## C4H4S2 [P21]
HSE06+BSE results
binding energy of the lowest direct exciton: 2.291 eV
energy of the lowest bright exciton: 1.942 eV

## C10H10Cl2CdN6O2 [P-1]
HSE06+BSE results
binding energy of the lowest direct exciton: 2.374 eV

## ZnAc₂O₄ [No. 139], biaxial ε∥ = -1%, (001) plane
HSE06+BSE results
binding energy of the lowest direct exciton: 0.361 eV
refractive index at 589 nm with excitons: 2.101

## lithium niobate-type MgTiO₃
HSE06+BSE results
binding energy of the lowest direct exciton: 0.913 eV
energy of the lowest bright exciton: 4.510 eV
onset of strong absorption (10 per μm): 4.423 eV
reflectance at 589 nm: 15.46 %
refractive index at 589 nm: 2.296
experimental value: MgTiO3 (geikielite (hexagonal), R-3): refractive index = 2.19 (mean index)

## AcScSeO₆ [No. 149]
HSE06+BSE results
binding energy of the lowest direct exciton: 0.767 eV
refractive index at 589 nm with excitons: 2.014

## BrF₃ [No. 36]
HSE06+BSE results
binding energy of the lowest direct exciton: 2.450 eV
energy of the lowest bright exciton: 3.142 eV

## AlGaTa₂O₈ [No. 8]
HSE06+BSE results
binding energy of the lowest direct exciton: 1.382 eV
energy of the lowest bright exciton: 4.963 eV
refractive index at 589 nm with excitons: 1.990

## TaAsO5 [P4/nmm]
HSE06+BSE results
binding energy of the lowest direct exciton: 1.251 eV
energy of the lowest bright exciton: 5.122 eV
refractive index at 589 nm with excitons: 2.033

## Mg₂SnS₄ [No. 121], biaxial ε∥ = +2.4%, (100) plane
HSE06+BSE results
binding energy of the lowest direct exciton: 0.666 eV
energy of the lowest bright exciton: 2.994 eV
refractive index at 589 nm with excitons: 2.331

## CClN [No. 59]
G0W0+BSE results
remark: doubtful: the result may have an error that comes from the set-up or the analysis
binding energy of the lowest direct exciton: 3.668 eV
energy of the lowest bright exciton: 6.325 eV

## AgAlGeS4 [I-4], +1% uniaxial strain along [001]
HSE06+BSE results
binding energy of the lowest direct exciton: 0.440 eV
reflectance at 589 nm: 19.64 %
refractive index at 589 nm: 2.592

## CuBSSe (010) [No. 9], film 3.6 angstroms in thickness
HSE06+BSE results
binding energy of the lowest direct exciton: 1.331 eV
energy of the lowest bright exciton: 1.997 eV

## SeO2 [P21]
G0W0+BSE results
binding energy of the lowest direct exciton: 1.072 eV
energy of the lowest bright exciton: 4.481 eV
refractive index at 589 nm with excitons: 2.035
experimental value: SeO2 (P42/mbc): refractive index = 1.76 (at 589 nm)

## C5H3I2N [Fmm2]
G0W0+BSE results
binding energy of the lowest direct exciton: 1.181 eV
energy of the lowest bright exciton: 4.483 eV
refractive index at 589 nm with excitons: 2.015

## CIN [No. 59]
G0W0+BSE results
binding energy of the lowest direct exciton: 1.896 eV
refractive index at 589 nm with excitons: 1.760

## NaS [P-1]
G0W0+BSE results
binding energy of the lowest direct exciton: 1.347 eV
energy of the lowest bright exciton: 3.111 eV
refractive index at 589 nm with excitons: 1.911